DFT (r2SCAN) run on (001) Al1 Na3 S3 surface in P2₁/c, S termination above Na, from the bulk band edges finished: E_vac − E_CBM = 1.50 eV
N12 run on Al1 Ir2 Pt3 in Cmmm finished: V/N = 14.5 Å³ per atom
DFT (r2SCAN) run on Nb1 O4 Sn1 in Cm finished: pressure derivative of the band gap = -8.1 meV/GPa, calculated slope of E_g versus the natural logarithm of volume = 1.26 eV, inverse volume compressibility = 157 GPa
r2SCAN+rVV10 run on P4₂/mnm MgH₂(110) covered by P4/mmm FePt(001), fit 3 finished: shortest interatomic distance across the interface = 1.61 Å, dipole-induced potential shift at the interface = 0.629 eV